crystal & space group & functional & remark & result \\
\hline
RaPdH2 & P4/mbm & r²SCAN+rVV10 & - & mean atomic volume 17.2 A^3/atom \\
CsMn(CN)3 & No. 225 & DFT-r2SCAN & - & density ρ 2.98 g cm⁻³; E_hull (compound itself excluded from the hull) 95 meV atom⁻¹; cohesion energy 5.38 eV per atom \\
Cd2TeS & Cm & DFT-PBEsol & - & density ρ 5.462 g cm⁻³; mean NN distance 2.608 angstrom; length of lattice vector a 16.08 angstrom; length of lattice vector b 4.369 angstrom; cell length c 7.517 angstrom; cell angle beta (conventional cell) 117.7 deg \\
Fe2PtNi & No. 47 & DFT-r2SCAN & doubtful: it includes the strain energy of another functional's geometry & formation energy -0.20 eV per atom \\